Calculations on Y9Sc2InN12 (space group C2/m) with PET-OMAD-S (machine-learned potential) yield a volume of the conventional unit cell of 653.1 Å³ and a number of atoms in the cell of 48.

With r2SCAN+rVV10, we obtain for K2H2C(OH)2 (space group P-1) a conventional cell volume (Z = 6) of 714.4 Å³.

Calculations on Ni2Co3Mo3 (space group Pmm2) with DFT (PBEsol) yield a unit cell volume of 98.60 Å³ and a number of formula units Z of 1.

Calculations on MgHgGePbP4 (space group I-4) with DFT (LDA) yield a unit-cell volume (Z = 2) of 382.2 Å³ and a volume per atom of 23.89 Å³.

Calculations on TlAgSe2 (space group I-4m2) with SevenNet-l3i5 (machine-learned potential) (remark: doubtful: it relaxed to a cell whose proportions differ from the given one's by over 8%) yield a cell volume (Z = 2) of 207.5 Å³.

Calculations on V2InTl3F9 (space group C2/m) with r2SCAN+U yield a cell volume V (30 atoms) of 500.7 Å³.

Calculations on Ge3C (space group P3m1) with GFN1-xTB (tight binding) yield a volume of the unit cell of 74.22 Å³ and a number of atoms in the cell of 4.

With MS2, we obtain for SnCo (space group Pm-3m) a cell volume (2 atoms) of 30.31 Å³.

With DFT (r2SCAN), we obtain for Nb6W (space group R-3) a unit-cell volume (hexagonal axes) of 369.9 Å³, a number of atoms in the cell of 21 and a volume per atom of 17.61 Å³.

With PET-OMAD-S+D3(BJ) (machine-learned potential), we obtain for ZrPtS2Se2 (space group Pm) a unit-cell volume of 118.1 Å³ and a number of formula units Z of 1.

With DFT (r2SCAN), we obtain for Pt2IrCoSi2 (space group P-4m2) a volume of the unit cell (6 atoms) of 82.42 Å³.

With DFT (PBE), we obtain for TaTiPb2O6 (space group P4/mmm) a volume of the unit cell (Z = 1) of 131.7 Å³.

Calculations on TiO2 (space group P6222) with DFT (PBEsol) yield a conventional cell volume of 177.6 Å³ and a number of formula units Z of 3.

With DFT (r2SCAN), we obtain for Zn3Al2Te6 (space group R3) a unit cell volume (hexagonal axes) of 1003 Å³ and a number of atoms in the cell of 33.

Calculations on Ir2RhCo3 (space group P-62m) with DFT (r2SCAN) yield a volume of the unit cell of 76.62 Å³ and a number of formula units Z of 1.

With DFT (r2SCAN), we obtain for TlLaSeTe (space group R3m) a unit-cell volume (hexagonal axes) of 423.6 Å³ and a number of atoms in the cell of 12.

With DFT (PBEsol), we obtain for HfHgCu2S4 (space group I-42m) a volume of the unit cell (16 atoms) of 329.5 Å³ and a volume per atom of 20.59 Å³.

With r2SCAN+U, we obtain for CuCsBrF2 (space group Cmcm) a unit cell volume (20 atoms) of 435.6 Å³.

With rVV10, we obtain for Ca2AsPS6 (space group R3) a unit cell volume (hexagonal axes, 30 atoms) of 733.6 Å³.

With MACE-MPA-0 (machine-learned potential), we obtain for Al2NiRu (space group P4/mmm) a cell volume V (4 atoms) of 51.61 Å³.

With DFT (r2SCAN), we obtain for Al2HfF8 (space group C2/m) a unit cell volume of 289.9 Å³ and a number of formula units Z of 2.

With DFT (PBE), we obtain for Al2CoRh (space group P4/mmm) a unit cell volume of 50.38 Å³ and a number of atoms in the cell of 4.

Calculations on PbGa2Te (space group I-42d) with r2SCAN+rVV10 yield a unit cell volume of 493.9 Å³ and a number of formula units Z of 4.

Calculations on Ti2Y2O7 (space group Cmc21) with DFT (r2SCAN) yield a unit cell volume of 519.6 Å³, a number of atoms in the cell of 44 and a volume per atom of 11.81 Å³.